Compound & Space group & System & Functional & Result \\
\hline
NiPt3Co3(11-20) slab & R3m & 4.0 Å thick layer & PBEsol+DMFT & electronic specific heat coefficient Cel/T 225.05 mJ/(mol K²) \\
Co4MoTi3 & R-3m & - & PBEsol+DMFT & electronic specific heat coefficient Cel/T 44.856 mJ/(mol K²) \\
CaSr2BaTe4 & P2/m & - & r2SCAN+rVV10 & constant-volume heat capacity (Cv, 50 K) 108.8 J/(mol K); constant-volume heat capacity (Cv, 100 K) 167.2 J/(mol K); constant-volume heat capacity (Cv, 200 K) 190.4 J/(mol K); constant-volume heat capacity (Cv, 298 K) 195.2 J/(mol K); constant-volume heat capacity (Cv, 600 K) 198.4 J/(mol K); constant-volume heat capacity (Cv, 1000 K) 199.2 J/(mol K) \\
Al6YSr & Pmm2 & - & r²SCAN & formation energy relative to the convex hull 100 meV/atom; cohesive energy 3.71 eV/atom; N(EF) 0.41 per eV per atom; bare Sommerfeld coefficient 7.76 mJ/(mol K²); mass per unit volume 3.28 g cm⁻³ \\
Ga2Al4O9 & P-3c1 & - & r2SCAN, harmonic, at constant volume & CV(298 K) from r2SCAN harmonic phonons 249 J/(mol K) \\
PbSiS2Se2 & C2 & - & r²SCAN & softest optical mode frequency at q = 0 (negative if unstable) 46.46 1/cm; mean linear expansion coefficient α at 300 K 13.82 ppm/°C; mode-averaged Grüneisen parameter at T = 300 K 0.472; Cp at 300 K 135.66 J/(mol K); S(298.15 K) 216.36 J/(mol K) \\
NiCo3Si8 & Pm-3m & biaxially strained by +1.5% in the (110) plane & PBEsol+DMFT & electronic specific heat coefficient Cel/T 12.47 mJ/(mol K²) \\
NiIrLaCa & Amm2 & - & PBEsol+DMFT & electronic specific heat coefficient Cel/T 4.832 mJ/(mol K²) \\
SrNiIn3 & Fmm2 & - & PBEsol+DMFT & electronic specific heat coefficient Cel/T 7.110 mJ/(mol K²) \\
Ga2MnBaGe & P4/mmm & biaxially strained by +1.2% in the (100) plane & PBEsol+DMFT & electronic specific heat coefficient Cel/T 7.830 mJ/(mol K²) \\
Sr2CaRh4Sn3 & P-4m2 & - & r²SCAN & formation energy relative to the convex hull 22 meV/atom; cohesive energy 4.37 eV/atom; N(EF) 0.46 per eV per atom; bare Sommerfeld coefficient 10.9 mJ/(mol K²); mass per unit volume 7.19 g cm⁻³; SOC-corrected formation energy -0.650 eV/atom \\
Cu3Ca2O5 & Cmmm & - & a learned potential, quasi-harmonic to first order, at constant pressure, without any electrons' part, on a structure that the potential relaxed and DFT didn't & heat capacity at constant pressure at 300 K by a learned potential 207 J/(mol K) \\